DFT results

monoclinic Tl₃Mn₂PaS₆ in C2/m, no. 12; r2SCAN; shortest Mn–S distance: 2.62 Å; shortest Pa–S distance: 2.65 Å; shortest Tl–S distance: 3.19 Å
tetragonal RhCu₅Au₄ in P4/mmm, no. 123; r2SCAN; d(log moment)/d(log volume): 2.86; hydrostatic bulk modulus: 165 GPa
tetragonal Sr₂ScAg₃Sn₄ in P4̄m2, no. 115; r2SCAN; reflectance dip wavelength: 460 nm; reflectance at the dip: 41 %
tetragonal Ba₂Au₃ZnGe₄ in P4̄m2, no. 115; r2SCAN; shortest Au–Ge distance: 2.65 Å; shortest Zn–Ge distance: 2.67 Å; shortest Ba–Ge distance: 3.48 Å
cubic InCr₂Te₄ in Fd3̄m, no. 227; HSE06; calculated band gap: 0.00 eV
half-Heusler HfPtGe in F-43m, +1.2% uniaxial strain along [001]; r2SCAN; mean atomic volume: 19.3 Å³ per atom
orthorhombic VNiAl in Cmcm, no. 63; r2SCAN; ⟨ε2^inter⟩ (800–2500 nm): 38
film of TaVO₅ (100) on BaMg₂As₂ (101̄1); r²SCAN+rVV10; W_sep: 0.46 J/m2; smallest cross-interface atomic separation: 1.95 Å
NaPrTe2 in Fd-3m, Sb on Te's site; r²SCAN+rVV10 with HSE06 band edges (remark: further charges may be stable); number of unpaired spins in charge state +2: 1; number of unpaired spins in charge state 0: 1; number of unpaired spins in charge state -1: 0.00
zinc-blende BeS; PBEsol; mean atomic volume: 14.1 Å³ per atom
TaPd2Au2 in C2/m; r2SCAN; magnitude of e²qQ/h at the Pd site: 68.5 MHz; position of the highest-frequency peak in the palladium NQR spectrum: 20.2 MHz
tetragonal MoRh₂Zn in P4/mmm, no. 123; r2SCAN; interband ε2 at 0.5 eV: 42; interband ε2 at 0.75 eV: 37; interband ε2 at 1 eV: 31; interband ε2 at 1.25 eV: 36; interband ε2 at 1.5 eV: 37; interband ε2 at 2 eV: 28